{"compound": "Co₂₁Ga₂B₆", "space_group": "Fm3̄m", "method": "revTPSS", "volume of the unit cell (116 atoms) [Å³]": 1097}
{"compound": "CrP₂N₅", "space_group": "P1", "method": "r2SCAN+rVV10", "volume of the unit cell (Z = 3) [Å³]": 300.5}
{"compound": "Rb₂(NO₂)Br", "space_group": "Amm2", "method": "r2SCAN+rVV10", "volume of the unit cell (Z = 2) [Å³]": 275.3, "volume per atom [Å³]": 22.94}
{"compound": "SrSnO₃", "space_group": "Imma", "method": "PBEsol+D3(BJ)", "volume of the unit cell (Z = 4) [Å³]": 261.5}